According to DFT (r2SCAN), Cu$_3$TaTeSe$_2$S (space group Cm) has an energy above the convex hull of 0.0 meV atom⁻¹, an atomisation energy per atom of 4.30 eV atom⁻¹, a mass density of 6.18 g/cc and a ΔE$_f$ with SOC of -0.561 eV atom⁻¹.
At the DFT (r2SCAN) level, PtAuF$_6$ (space group P-1) shows an energy above the convex hull of 0.0 meV atom⁻¹, an atomisation energy per atom of 3.11 eV atom⁻¹, a mass density of 7.52 g/cc and a ΔE$_f$ with SOC of -1.332 eV atom⁻¹.
At the r2SCAN+rVV10 level, LiGeF3 (space group R-3) shows an energy above the convex hull of 66 meV atom⁻¹, an atomisation energy per atom of 4.31 eV atom⁻¹ and a mass density of 3.34 g/cc.
At the DFT (r2SCAN) level, Sr2Ag2IrO6 (space group C2/m) shows an energy above the convex hull of 102 meV atom⁻¹, an atomisation energy per atom of 4.49 eV atom⁻¹, a mass density of 5.70 g/cc and a ΔE$_f$ with SOC of -1.452 eV atom⁻¹.
At the DFT (r2SCAN) level, BaUO2(PO4)F (space group P21/c) shows an energy above the convex hull of 0.0 meV atom⁻¹, an atomisation energy per atom of 6.12 eV atom⁻¹, a mass density of 5.72 g/cc and a ΔE$_f$ with SOC of -3.244 eV atom⁻¹.
At the r2SCAN+rVV10 level, GeHTe (space group P-1) shows an energy above the convex hull of 63 meV atom⁻¹, an atomisation energy per atom of 2.95 eV atom⁻¹, a mass density of 4.72 g/cc and a ΔE$_f$ with SOC of 0.020 eV atom⁻¹.
According to r2SCAN+rVV10, KTlSr$_2$Br$_6$ (space group R3) has an energy above the convex hull of 59 meV atom⁻¹, an atomisation energy per atom of 3.60 eV atom⁻¹, a mass density of 3.94 g/cc and a ΔE$_f$ with SOC of -1.978 eV atom⁻¹.
According to r2SCAN+rVV10, K$_2$ZnGeTe$_4$ (space group I-42m) has an energy above the convex hull of 0.0 meV atom⁻¹, an atomisation energy per atom of 2.92 eV atom⁻¹, a mass density of 4.81 g/cc and a ΔE$_f$ with SOC of -0.712 eV atom⁻¹.
At the r2SCAN+U level, BaNiNpO$_6$ (space group C2) shows an energy above the convex hull of 165 meV atom⁻¹ and a mass density of 6.26 g/cc.
At the r2SCAN+rVV10 level, C$_7$H$_8$ClNO (space group P2$_1$/c) shows an energy above the convex hull of 220 meV atom⁻¹, an atomisation energy per atom of 4.76 eV atom⁻¹ and a mass density of 1.47 g/cc.
According to r2SCAN+U, Mg$_{30}$ZnVO$_{32}$ (space group P4/mmm) has an energy above the convex hull of 13 meV atom⁻¹ and a mass density of 3.77 g/cc.
At the r2SCAN+rVV10 level, CaLaAgTe$_2$Se (space group Cmcm) shows an energy above the convex hull of 99 meV atom⁻¹, an atomisation energy per atom of 4.39 eV atom⁻¹, a mass density of 5.91 g/cc and a ΔE$_f$ with SOC of -1.496 eV atom⁻¹.
According to DFT (r2SCAN), Ra2InO3Br (space group P4/nmm) has an energy above the convex hull of 0.0 meV atom⁻¹, an atomisation energy per atom of 4.55 eV atom⁻¹, a mass density of 7.68 g/cc and a ΔE$_f$ with SOC of -2.384 eV atom⁻¹.
According to r2SCAN+U+rVV10, TlYCrBr$_6$ (space group C2) has an energy above the convex hull of 44 meV atom⁻¹, a mass density of 4.53 g/cc and a ΔE$_f$ with SOC of -1.432 eV atom⁻¹.
At the r2SCAN+rVV10 level, C30H28S2 (space group P-1) shows an energy above the convex hull of 182 meV atom⁻¹, an atomisation energy per atom of 5.02 eV atom⁻¹ and a mass density of 1.31 g/cc.
According to DFT (r2SCAN), alpha-CaAlF$_5$ has an energy above the convex hull of 5 meV atom⁻¹, an atomisation energy per atom of 5.46 eV atom⁻¹ and a mass density of 2.94 g/cc.